Positive charge carriers (holes) in BiCuZrS4 in Imma was studied in r2SCAN+SOC (remark: The undoped crystal's own electrons and holes change the coefficient by 10 μV/K or more up to 10¹⁹ per cm³ at 600 K and up to 10²⁰ at 900 K, and the second set's often at heavier doping and lower temperature too. Those values, of which some even have their sign reversed, hang on the gap, and on giving electrons and holes the same relaxation time. r2SCAN usually makes a gap too narrow. HSE06 gives these bands a gap of 0.87 eV), where its Seebeck coefficient at room temperature and a carrier concentration of 1e+18 cm⁻³ equals 472 uV/K, its Seebeck coefficient at room temperature and a carrier concentration of 1e+19 cm⁻³ equals 284 uV/K, its Seebeck coefficient at room temperature and a carrier concentration of 1e+20 cm⁻³ equals 133 uV/K and its Seebeck coefficient at room temperature and a carrier concentration of 1e+21 cm⁻³ equals 40 uV/K.
Within r2SCAN+SOC, holes in BiInO3 in Pnma is found to have a Seebeck coefficient at room temperature and a carrier concentration of 1e+18 cm⁻³ of 697 uV/K, a Seebeck coefficient at room temperature and a carrier concentration of 1e+19 cm⁻³ of 498 uV/K, a Seebeck coefficient at room temperature and a carrier concentration of 1e+20 cm⁻³ of 303 uV/K and a Seebeck coefficient at room temperature and a carrier concentration of 1e+21 cm⁻³ of 127 uV/K.
Electron carriers in calcium arsenate fluoride in P-1 was studied in HSE06+SOC, where its Seebeck coefficient at room temperature and a carrier concentration of 1e+18 cm⁻³ equals -399 uV/K, its Seebeck coefficient at room temperature and a carrier concentration of 1e+19 cm⁻³ equals -208 uV/K and its Seebeck coefficient at room temperature and a carrier concentration of 1e+20 cm⁻³ equals -65 uV/K.
Electrons in Cd(H2PO3)2·H2O in P-1 was studied in r2SCAN+SOC, where its Seebeck coefficient at room temperature and a carrier concentration of 1e+18 cm⁻³ equals -610 uV/K, its Seebeck coefficient at room temperature and a carrier concentration of 1e+19 cm⁻³ equals -412 uV/K, its Seebeck coefficient at room temperature and a carrier concentration of 1e+20 cm⁻³ equals -218 uV/K and its Seebeck coefficient at room temperature and a carrier concentration of 1e+21 cm⁻³ equals -51 uV/K.
Electron carriers in Cd2ZnO3 in Imm2 was studied in HSE06+SOC, where its Seebeck coefficient at room temperature and a carrier concentration of 1e+18 cm⁻³ equals -275 uV/K, its Seebeck coefficient at room temperature and a carrier concentration of 1e+19 cm⁻³ equals -108 uV/K and its Seebeck coefficient at room temperature and a carrier concentration of 1e+20 cm⁻³ equals -30 uV/K.
Within HSE06+SOC, electron carriers in Yb4Mg3H14 in P-62m is found to have a Seebeck coefficient at room temperature and a carrier concentration of 1e+18 cm⁻³ of -608 uV/K, a Seebeck coefficient at room temperature and a carrier concentration of 1e+19 cm⁻³ of -410 uV/K, a Seebeck coefficient at room temperature and a carrier concentration of 1e+20 cm⁻³ of -216 uV/K and a Seebeck coefficient at room temperature and a carrier concentration of 1e+21 cm⁻³ of -52 uV/K.
Electrons in RbSH in P21/m was studied in HSE06+SOC, where its Seebeck coefficient at room temperature and a carrier concentration of 1e+18 cm⁻³ equals -373 uV/K, its Seebeck coefficient at room temperature and a carrier concentration of 1e+19 cm⁻³ equals -185 uV/K and its Seebeck coefficient at room temperature and a carrier concentration of 1e+20 cm⁻³ equals -55 uV/K.
Within HSE06+SOC, electron carriers in calcium pyroantimonate in Imma is found to have a Seebeck coefficient at room temperature and a carrier concentration of 1e+18 cm⁻³ of -355 uV/K, a Seebeck coefficient at room temperature and a carrier concentration of 1e+19 cm⁻³ of -170 uV/K and a Seebeck coefficient at room temperature and a carrier concentration of 1e+20 cm⁻³ of -48 uV/K.
Electrons in AlAsO4 in P3121 was studied in r2SCAN+SOC, where its Seebeck coefficient at room temperature and a carrier concentration of 1e+18 cm⁻³ equals -404 uV/K, its Seebeck coefficient at room temperature and a carrier concentration of 1e+19 cm⁻³ equals -213 uV/K and its Seebeck coefficient at room temperature and a carrier concentration of 1e+20 cm⁻³ equals -69 uV/K.
Electron carriers in TlCuPS3 in P21/c was studied in HSE06+SOC, where its Seebeck coefficient at room temperature and a carrier concentration of 1e+18 cm⁻³ equals -414 uV/K, its Seebeck coefficient at room temperature and a carrier concentration of 1e+19 cm⁻³ equals -223 uV/K, its Seebeck coefficient at room temperature and a carrier concentration of 1e+20 cm⁻³ equals -81 uV/K and its Seebeck coefficient at room temperature and a carrier concentration of 1e+21 cm⁻³ equals -43 uV/K.
Electron carriers in Ga2GeO4 in Ama2 was studied in HSE06+SOC, where its Seebeck coefficient at room temperature and a carrier concentration of 1e+18 cm⁻³ equals -609 uV/K, its Seebeck coefficient at room temperature and a carrier concentration of 1e+19 cm⁻³ equals -413 uV/K, its Seebeck coefficient at room temperature and a carrier concentration of 1e+20 cm⁻³ equals -236 uV/K and its Seebeck coefficient at room temperature and a carrier concentration of 1e+21 cm⁻³ equals -106 uV/K.
Within r2SCAN+SOC, electron carriers in Zn2GeSiN4 in I-4 is found to have a Seebeck coefficient at room temperature and a carrier concentration of 1e+18 cm⁻³ of -324 uV/K, a Seebeck coefficient at room temperature and a carrier concentration of 1e+19 cm⁻³ of -144 uV/K and a Seebeck coefficient at room temperature and a carrier concentration of 1e+20 cm⁻³ of -39 uV/K.